* As1 Cd1 P1 Sr2 in Cmc21, #36: r2SCAN+rVV10 atomic volume 27.5 Å^3/atom
* Cd2 Mg1 Se4 Zn1 in I-4, #82: Boltzmann equation in r2SCAN+rVV10 coherence fraction κ_C/(κ_P + κ_C) at 300 K from r2SCAN BTE calculations 2.00 %, κ_ph anisotropy ratio (max/min, 300 K, r2SCAN-BTE) 1.09, minimum principal component of κ_ph(300 K) from the BTE at the r²SCAN level 4.80 W/(m·K), average phonon linewidth-to-frequency ratio at 300 K from the Boltzmann transport equation with r2SCAN 1.50 %, direction-averaged lattice thermal conductivity κ_L at 300 K from dispersion-corrected r2SCAN 5.07 W/(m·K)
* Ca1 Fe3 O13 P3 in P21/m, #11: r2SCAN+U single-crystal elastic constant C44 34.4 GPa, single-crystal elastic constant C55 42.2 GPa, single-crystal elastic constant C66 56.7 GPa, single-crystal elastic constant C15 -8.0 GPa, single-crystal elastic constant C25 -4.3 GPa, single-crystal elastic constant C35 3.9 GPa
* Ge1 Li2 O4 Rb2(101) in P-1, #2, top layer Li, then 2 Rb: r2SCAN γ_surf 0.38 J m-2
* YIrGe in Pnma, (110) surface, 7.2 Å film: TM (remark: doubtful: it includes the strain energy of another functional's geometry) γ_surf 2.12 J m-2
* Cd1 Hg1 Te2 in I-42d, #122: r2SCAN+rVV10 and r2SCAN position of the strongest infrared absorption band 124 cm^-1, intensity of the strongest infrared line 241 km/mol, ΣI_IR 561 km/mol, highest infrared-active longitudinal optical mode frequency 160 cm^-1
* Ag1 Cl8 K3 Mn2 in P-3m1, #164: r2SCAN+U+rVV10 shifted to the HSE06 gap long-wavelength index of refraction 1.67, high-frequency dielectric constant 2.79, refractive index at 589 nm 1.70, long-wavelength birefringence 0.040, Δn(589 nm) 0.042, Abbe number (ν_d) 36
* Ag4 F1 Se2 in Cmcm, #63: r2SCAN plasma energy 3.03 eV, v_F,rms 5.57 ×10⁵ m/s, interconnect figure of merit ρλ 32.6 ×10⁻¹⁶ Ω m², lowest free-carrier plasma energy 0.62 eV, maximum Drude plasma frequency 5.01 eV, product of resistivity and electron mean free path along the most favourable axis 12.2 ×10⁻¹⁶ Ω m²
* CsCl-type IrAl, Al-site Pb (Pb(Al)), 12.5% Pb substitution: PBEsol mean density of states in a window of roughly ±0.4 eV centred on E_F 0.563 states/eV per atom
* O19 Sr7 W4 in C2/m, #12: r2SCAN first-neighbor distance r(W–O) 1.83 Å, first-neighbor distance r(Sr–O) 2.49 Å
* Li2 O6 Te1 Zr1(01-15) in R3, #146: r2SCAN (remark: may be polar) γ_surf 1.56 J m-2
* tennantite (Cu12As4S13): r2SCAN theoretical density 4.70 g/cc, signed distance to the hull of all other phases (positive above) 16 meV atom⁻¹, cohesive energy E_c 3.61 eV atom⁻¹, Fermi-level density of states 0.59 per eV per atom [experimental value: density 4.641 g/cm³ (tennantite, 299 K, X-ray cell volume)]
* Tl2NpF6 in P42/mnm: r2SCAN+U J_s 0.17 T
* TmAgSn in P63mc: r2SCAN electron-phonon coupling parameter λ_ep 0.09, Σλ_ν/λ for the three lowest phonon branches (ν = 1–3) 25 %, critical temperature for superconductivity with the 4f electrons treated as nonmagnetic 0.00 K, superconducting transition temperature from an anisotropic calculation without 4f moments 0.00 K, Sommerfeld constant γ including the electron-phonon factor (1 + λ) 0.93 mJ/(K² mol of formula units), DOS at E_F summed over both spin channels 0.12 per eV per atom
* Ag2CdZn3Ga2S8 in P1, S vacancy, site 1a at 0.39 0.01 0.01, in the growth that favours it most: r2SCAN with HSE06 band edges (remark: further charges may be stable) defect formation energy at the valence band maximum (q = +2) 0.02 eV, defect formation energy at the valence band maximum (q = +1) 1.53 eV, defect formation energy at the valence band maximum (q = 0) 2.20 eV, defect formation energy at the valence band maximum (q = -1) 4.85 eV, defect formation energy at the valence band maximum (q = -2) 7.54 eV
* Cl5 Li1 Np1 Tl1 in C2/c, #15: r2SCAN+rVV10 first-neighbor distance r(Li–Cl) 2.34 Å, first-neighbor distance r(Np–Cl) 2.73 Å, first-neighbor distance r(Tl–Cl) 3.13 Å
* As3 Ir1 Ni4 Y2 in P-4m2, #115: r2SCAN atomic volume 15.7 Å^3/atom
* Ni3 W1 in P63/mmc, #194: optB88-vdW atomic volume 11.9 Å^3/atom
* In1 O3 Si1 in P-31m, #162, interstitial H (H(i)): HSE06 charge-state transition level (+1/-1) referenced to the VBM 3.27 eV, charge-state transition level (+1/-1) under the CBM 1.09 eV
* Ba3 Fe2 O9 Pt1 in P63mc, #186: r2SCAN+U average vibrational frequency of the barium atoms 106 cm^-1, average vibrational frequency of the iron atoms 267 cm^-1, average vibrational frequency of the platinum atoms 193 cm^-1, average vibrational frequency of the oxygen atoms 365 cm^-1
* Cs1 O18 P5 Ta2 in P-1, #2: r2SCAN electron effective mass m_n* (density of states) 5.0 m0, N_c at 300 K 2.8e+20 per cm³, CB1–CB2 separation 0.02 eV, hole density-of-states effective mass 19 m0, effective density of states in the valence band at 300 K 2.1e+21 per cm³, E(VB) − E(VB−1) 0.02 eV
* Br8 Hg1 Np1 Tl2 in P2/m, #10: r2SCAN+rVV10 atomic volume 36.6 Å^3/atom
* Zr5Si3 on GaAs(110): r2SCAN γ_int 0.02 J m-2
* Cu1 Si1 Ti1(013) in Pnma, #62: r2SCAN work function φ 4.32 eV
* Ir3 La2 Ni1 P4 in P-4m2, #115, +2.4% [110]/[001] shear strain: PBEsol+DMFT (remark: doubtful: the cells may differ in a second way, such as a distortion that only some of them made, so their differences needn't come from the stated change) mass enhancement m*/m 1.088
* LaP(100)/HfS3(001) stack: r2SCAN+rVV10 ideal work of separation (W_sep) 0.53 J m-2, shortest nearest-neighbor distance across the interface 3.10 Å, interface dipole potential step ΔV -1.29 eV
* ordered Mg0.5Cd0.5Te in Pmc21, #26: r2SCAN+rVV10 (remark: without LO-TO splitting) highest optical phonon frequency at Γ 259 cm^-1
* BaCaI4 in P2/m: r2SCAN+rVV10 shifted to the HSE06 gap photon energy at which the direct absorption coefficient reaches 1 μm⁻¹ 4.82 eV, calculated onset–gap separation (E_onset − E_gap) 0.61 eV, photon energy at which the direct absorption coefficient reaches 10 μm⁻¹ 5.10 eV, direct absorption coefficient at 589 nm 0.00 per μm, maximum theoretical PV efficiency for a 0.5-micrometer-thick absorber (direct absorption only) 0.0 %
* Al2 Hf3 Pd3 in P63/mcm, #193: r2SCAN bare conduction-electron plasma energy E_p 2.79 eV, smallest eigenvalue of the unscreened plasma frequency tensor 2.32 eV, lowest bulk plasmon energy 15.71 eV, absorptance averaged over the solar spectrum in the opaque limit 43 %, T_lum (film thickness 10 nm) 18 %, spectral extent of optical hyperbolicity 0.00 eV
* ordered SnTe0.5S0.5 in R-3m, #166: r2SCAN+rVV10 interband contribution to ε_2 at 0.5 eV 11, interband contribution to ε_2 at 0.75 eV 14, interband contribution to ε_2 at 1 eV 25, interband contribution to ε_2 at 1.25 eV 29, interband contribution to ε_2 at 1.5 eV 37, interband contribution to ε_2 at 2 eV 54
* Bi1 Cs3 Sb1 Y1 in Pccm, #49: r2SCAN enthalpy of formation -0.78 eV atom⁻¹
* Ca2 Rh2 Sn1 in P4/mbm, #127, Sn-119 Mossbauer data: r2SCAN isomer shift (IS) at the Sn site relative to CaSnO3 or SnO2 1.67 mm/s, quadrupolar splitting for Sn -0.71 mm/s, electric field gradient V_zz at Sn 8.57 ×10²¹ V/m², EFG asymmetry parameter η at the Sn site 0.00